Computed values

Within MACE-MPA-0 (machine-learned potential), In₃Te₄ (Fd3̄m, no. 227) is found to have a conventional cell volume of 1949 Å³, a number of formula units Z of 8 and a volume per atom of 34.81 Å³.

Within r2SCAN+rVV10, Ni₃AgAl₄ (Im3̄m, no. 229) is found to have a conventional cell volume of 203.4 Å³, a number of atoms in the cell of 16 and a volume per atom of 12.71 Å³.